| formula | space group | functional | result |
|---|---|---|---|
| ZrSe2 | Fm-3m | MACE-MPA-0 (machine-learned potential) | unit cell volume (Z = 4) 286.0 Å³; volume per atom 23.83 Å³ |
| Co4InTl | P-6m2 | DFT-LDA | volume of the unit cell 79.67 Å³; number of formula units Z 1 |